First-principles data

[r2SCAN+rVV10] Ca3Au2Zn2P4 (P-3m1): −ε_1/ε_2 at 633 nm = 0.00, reflectivity R(λ = 633 nm) = 38 %
[DFT (r2SCAN)] CoMoB (Pnma): −ε_1/ε_2 at 633 nm = 0.00, reflectivity R(λ = 633 nm) = 62 %, 633 nm reflectivity contrast between light polarizations = 5 points, principal plasma energy ratio ħω_p,mid/ħω_p,max = 0.81
[DFT (r2SCAN)] Ta2WSi6 (C222): −ε_1/ε_2 at 633 nm = 0.00, reflectivity R(λ = 633 nm) = 51 %, visible light transmission (VLT) at 10 nm film thickness = 17 %